Computed values

Cd3TeSSe [#8] | r²SCAN | cell volume V 710.4 Å³ | number of formula units Z 4
CsHg2InBr8 [P-1] | r2SCAN+rVV10 | cell volume V 391.3 Å³ | number of atoms in the cell 12 | volume per atom 32.61 Å³
Y2GeBrCl [#12] | HSE06+D3(BJ) | cell volume V 531.8 Å³ | number of atoms in the cell 20
B20 rhodium silicide [#198] | CHGNet 0.3.0+D3(BJ) (machine-learned potential) | cell volume V 102.2 Å³ | number of atoms in the cell 8
SrCoN [Cmcm] | r²SCAN | cell volume V (36 atoms) 639.4 Å³ | volume per atom 17.76 Å³
sulfur [#221] | GGA-PBEsol | cell volume V (1 atom) 16.44 Å³ | volume per atom 16.44 Å³
TiVO4 [P21/c] | GGA-PBE | cell volume V 123.9 Å³ | number of atoms in the cell 12
CdHgSSe [#156] | Stillinger-Weber (force field) | cell volume V 105.5 Å³ | number of formula units Z 1 | volume per atom 26.37 Å³
Sr4Nb3O10 [I4/mmm] | r²SCAN | cell volume V (Z = 2) 467.5 Å³ | volume per atom 13.75 Å³
InGa2 [Fd-3m] | r²SCAN | cell volume V (24 atoms) 504.7 Å³
In2F [#164] | SevenNet-0 (machine-learned potential) | cell volume V 71.51 Å³ | number of atoms in the cell 3 | volume per atom 23.84 Å³
PdPt2CoNi [P4mm] | EAM (force field) | cell volume V 131.8 Å³ | number of atoms in the cell 10 | volume per atom 13.18 Å³
Hf3Cu2In3 [#189] | r²SCAN | cell volume V 152.6 Å³ | number of atoms in the cell 8
RbAuHfTe3 [#2] | r2SCAN+rVV10 | cell volume V (12 atoms) 375.7 Å³
BaRh2GaAs [I4mm] | LDA | cell volume V (10 atoms) 200.5 Å³
AuInGa [F-43m] | r2SCAN+rVV10 | cell volume V 253.4 Å³ | number of atoms in the cell 12
LuSiO [#166] | r²SCAN | cell volume V (hexagonal axes) 291.8 Å³ | number of formula units Z 6
Ge2Sn5Si [#35] | GFN1-xTB (tight binding) (remark: doubtful: it relaxed to a cell whose proportions differ from the given one's by over 8%) | cell volume V 485.4 Å³ | number of formula units Z 2
Ce3Rh2Ga2 [Pbcm] | r²SCAN | cell volume V 625.5 Å³ | number of atoms in the cell 28
MoIrSi [Imma] | r2SCAN+SOC | cell volume V (12 atoms) 169.0 Å³
iron selenide [#129] | r2SCAN+rVV10 (remark: doubtful) | cell volume V 72.60 Å³ | number of atoms in the cell 4
wurtzite mercury telluride | BLYP | cell volume V 161.7 Å³ | number of formula units Z 2 | volume per atom 40.43 Å³
NiAu [R-3m] | GGA-PBEsol | cell volume V (hexagonal axes) 83.71 Å³ | number of formula units Z 3
Zn2InAl3Se8 [#5] | r2SCAN+rVV10 | cell volume V 683.5 Å³ | number of formula units Z 2 | volume per atom 24.41 Å³